DFT results

compound  symmetry  functional  magnetic moment [μB/atom]
Y2CrN3  Immm  r²SCAN  0.00